Computed values

## N3 O1 Ti3 [I$\bar{4}$3m, no. 217]
DFT (r2SCAN) results
total spin moment: 0.00 μB/formula unit

## Al1 Mn2 Si1 [P4/mmm, no. 123]
DFT (PBEsol) results
remark: another spin order may be lower
total spin moment: 2.53 μB/formula unit

## Br2 Cr1 [P$\bar{1}$, no. 2]
rev-vdW-DF2 results
total spin moment: 0.00 μB/formula unit

## MoGe3P5 [P-3]
r2SCAN+rVV10 results
total spin moment: 0.00 μB/formula unit

## Mn3B4 [Immm]
r2SCANh results
total spin moment: 7.87 μB/formula unit

## Zr3PtB3 [P1]
DFT (r2SCAN) results
remark: the magnetic order is undecided
total spin moment: 0.05 μB/formula unit

## Co2 Ni3 Pd2 [Imm2, no. 44]
DFT (r2SCAN) results
remark: another spin order may be lower
total spin moment: 6.83 μB/formula unit

## Hf2Al [I4/mcm]
DFT (r2SCAN) results
total spin moment: 0.00 μB/formula unit

## ScTi2Co3 [P4/mmm]
DFT (r2SCAN) results
total spin moment: 2.0 μB/formula unit

## Mn1 Pt1 S4 [C2/m, no. 12]
hybrid DFT (HSE06) results
remark: other calculations of this phase find no net moment
total spin moment: 3.0 μB/formula unit

## Ni1 O8 Re2 [P$\bar{3}$m1, no. 164]
LAK results
total spin moment: 2.00 μB/formula unit

## Ge1 O12 Sn5 [Pmmm, no. 47]
r2SCAN+rVV10 results
total spin moment: 0.00 μB/formula unit